DFT results

FeCo2Ga4 (space group I4/mmm, #139) was studied in r2SCAN, where its unscreened free-carrier plasma energy ħω_p equals 2.93 eV, its lowest of the three principal unscreened plasma energies equals 2.81 eV, its opaque-surface solar absorptance α_sol equals 44 %, its daylight transmittance of a 10 nm film equals 29 % and its mean imaginary part of the interband dielectric function from 800 to 2500 nm equals 38.
Ta2Nb3B6 (space group Cmmm, #65) was studied in r2SCAN, where its ΔE_f equals -0.85 eV atom⁻¹.
Within r²SCAN+rVV10 shifted to the HSE06 gap, RaMg2As2 (space group P-3m1, #164) is found to have a computed absorption onset relative to the band gap of 0.23 eV, an absorption threshold for vertical transitions at α = 10 μm⁻¹ of 2.26 eV, a direct optical absorption coefficient α at λ = 589 nm of 2.4 per μm and a photovoltaic efficiency limit of a 0.5 μm film from direct optical transitions of 20.8 %.
Fluorine substituting for oxygen (F_O) in 1:2 ordered perovskite Ba3MgNb2O9 (site 6i at 0.17 0.83 0.67) was studied in r²SCAN with HSE06 band edges (remark: further charges may be stable), where its number of unpaired electrons in the +1 charge state equals 0.00 and its number of unpaired electrons in the 0 charge state equals 1.
Within r²SCAN+rVV10, K2CuSb (space group Cmcm, #63) is found to have an atomic volume of 31.6 Å^3/atom.
KCoSe2 (space group R-3m, #166) was studied in r2SCAN, where its atomic volume equals 21.2 Å^3/atom.
TiNbMoSi5 (space group P4/mmm, #123) was studied in HSE06, where its computed band gap E_g equals 0.00 eV.
Within r2SCAN, CaTiF6 (space group R-3, #148) is found to have a strongest IR peak position of 546 1/cm, an integrated intensity of the strongest infrared absorption band of 1813 km/mol, a total IR intensity of 3707 km/mol and an ω_LO,max of 703 1/cm.